DFT results

With r²SCAN, we obtain for Cu2SnS2 (space group No. 6) an elastic constant (C11) of 36.9 GPa, an elastic constant (C12) of 32.4 GPa, an elastic constant (C13) of 30.4 GPa, an elastic constant (C22) of 105 GPa, an elastic constant (C23) of 41.9 GPa and an elastic constant (C33) of 61.3 GPa.
With r²SCAN+rVV10, we obtain for Tm(OH)2Cl (space group P21/m) an elastic constant (C46) of 5.5 GPa.
With r²SCAN, we obtain for Zr3Pd3In2Al (space group Amm2) an elastic constant (C11) of 160 GPa, an elastic constant (C12) of 105 GPa, an elastic constant (C13) of 121 GPa, an elastic constant (C22) of 222 GPa, an elastic constant (C23) of 89.4 GPa and an elastic constant (C33) of 211 GPa.
Calculations on Ba2Fe2Si2C (space group No. 12) with r²SCAN yield an elastic constant (C46) of 4.0 GPa.
Calculations on C5NCl5 (space group No. 7) with r²SCAN+rVV10 yield an elastic constant (C11) of 19.1 GPa, an elastic constant (C12) of 14.3 GPa, an elastic constant (C13) of 9.1 GPa, an elastic constant (C22) of 19.0 GPa, an elastic constant (C23) of 7.5 GPa and an elastic constant (C33) of 22.3 GPa.
With r²SCAN, we obtain for lithium beryllium silicate (space group No. 7) an elastic constant (C44) of 94.7 GPa, an elastic constant (C55) of 90.6 GPa, an elastic constant (C66) of 63.7 GPa, an elastic constant (C15) of -0.9 GPa, an elastic constant (C25) of -0.7 GPa and an elastic constant (C35) of 1.2 GPa.
Calculations on Y5Co2O12 (space group P1) with r²SCAN+U yield an elastic constant (C11) of 294 GPa, an elastic constant (C12) of 110 GPa, an elastic constant (C13) of 99.0 GPa, an elastic constant (C22) of 319 GPa, an elastic constant (C23) of 116 GPa and an elastic constant (C33) of 252 GPa.
Calculations on GdCl3·6H2O (space group P2/c) with r²SCAN+rVV10 yield an elastic constant (C11) of 50.2 GPa, an elastic constant (C12) of 23.0 GPa, an elastic constant (C13) of 22.0 GPa, an elastic constant (C22) of 39.8 GPa, an elastic constant (C23) of 12.5 GPa and an elastic constant (C33) of 44.2 GPa.
Calculations on La3Ga3Al8 (space group No. 71) with r²SCAN yield an elastic constant (C11) of 122 GPa, an elastic constant (C12) of 47.4 GPa, an elastic constant (C13) of 43.1 GPa, an elastic constant (C22) of 111 GPa, an elastic constant (C23) of 47.0 GPa and an elastic constant (C33) of 117 GPa.
Calculations on TaCl4F (space group No. 82) with r²SCAN+rVV10 yield an elastic constant (C16) of -2.0 GPa.
Calculations on Y2CrNiSi2C (space group No. 8) with r²SCAN yield an elastic constant (C44) of 108 GPa, an elastic constant (C55) of 72.6 GPa, an elastic constant (C66) of 75.1 GPa, an elastic constant (C15) of 15.6 GPa, an elastic constant (C25) of 6.1 GPa and an elastic constant (C35) of -17.1 GPa.
With r²SCAN, we obtain for Sc3MgPt2 (space group No. 26) an elastic constant (C44) of 11.2 GPa, an elastic constant (C55) of 43.0 GPa and an elastic constant (C66) of 23.9 GPa.
With r²SCAN+U, we obtain for V2(PO4)3 (space group P21/c) an elastic constant (C11) of 128 GPa, an elastic constant (C12) of 47.3 GPa, an elastic constant (C13) of 1.9 GPa, an elastic constant (C22) of 183 GPa, an elastic constant (C23) of 41.0 GPa and an elastic constant (C33) of 126 GPa.
Calculations on MnCu4 (space group No. 87) with r²SCAN yield an elastic constant (C11) of 201 GPa, an elastic constant (C12) of 101 GPa, an elastic constant (C13) of 127 GPa, an elastic constant (C33) of 177 GPa, an elastic constant (C44) of 98.8 GPa and an elastic constant (C66) of 68.9 GPa.
With r²SCAN+U, we obtain for Mn2Fe3Sb(PO4)6 (space group No. 146) an elastic constant (C11) of 237 GPa, an elastic constant (C12) of 109 GPa, an elastic constant (C13) of 89.8 GPa, an elastic constant (C33) of 202 GPa, an elastic constant (C44) of 50.4 GPa and an elastic constant (C14) of -0.7 GPa.
Calculations on TiNbSbO6 (space group No. 2) with r²SCAN yield an elastic constant (C11) of 210 GPa, an elastic constant (C12) of 74.4 GPa, an elastic constant (C13) of 92.0 GPa, an elastic constant (C22) of 193 GPa, an elastic constant (C23) of 59.8 GPa and an elastic constant (C33) of 217 GPa.
With r²SCAN+rVV10, we obtain for C12H10Br2CdN4S2 (space group No. 15) an elastic constant (C46) of 1.0 GPa.
With r²SCAN, we obtain for Ni5RhCu2 (space group No. 71) an elastic constant (C11) of 368 GPa, an elastic constant (C12) of 91.9 GPa, an elastic constant (C13) of 171 GPa, an elastic constant (C22) of 348 GPa, an elastic constant (C23) of 172 GPa and an elastic constant (C33) of 278 GPa.
With r²SCAN+U, we obtain for chromous phosphate (space group No. 14) an elastic constant (C11) of 152 GPa, an elastic constant (C12) of 83.5 GPa, an elastic constant (C13) of 57.7 GPa, an elastic constant (C22) of 169 GPa, an elastic constant (C23) of 46.8 GPa and an elastic constant (C33) of 246 GPa.
With r²SCAN, we obtain for ScRh4ZnGa2 (space group P4/mmm) an elastic constant (C11) of 316 GPa, an elastic constant (C12) of 121 GPa, an elastic constant (C13) of 141 GPa, an elastic constant (C33) of 304 GPa, an elastic constant (C44) of 93.8 GPa and an elastic constant (C66) of 87.0 GPa.
With r²SCAN, we obtain for K3LiIrO4 (space group No. 15) an elastic constant (C11) of 104 GPa, an elastic constant (C12) of 26.9 GPa, an elastic constant (C13) of 25.6 GPa, an elastic constant (C22) of 66.1 GPa, an elastic constant (C23) of 31.3 GPa and an elastic constant (C33) of 61.5 GPa.
With r²SCAN+U, we obtain for (NH4)2NaCrF6 (space group Fm-3m) an elastic constant (C11) of 70.9 GPa, an elastic constant (C12) of 31.6 GPa and an elastic constant (C44) of 18.0 GPa.
Calculations on lithium chromate(V) (space group No. 19) with r²SCAN+U and HSE06 yield an elastic constant (C11) of 81.8 GPa, an elastic constant (C12) of 47.9 GPa, an elastic constant (C13) of 44.3 GPa, an elastic constant (C22) of 116 GPa, an elastic constant (C23) of 61.9 GPa and an elastic constant (C33) of 114 GPa.
Calculations on SnP3 (space group R-3m) with r²SCAN yield an elastic constant (C11) of 117 GPa, an elastic constant (C12) of 32.7 GPa, an elastic constant (C13) of 32.8 GPa, an elastic constant (C33) of 47.1 GPa, an elastic constant (C44) of 31.8 GPa and an elastic constant (C14) of 16.8 GPa.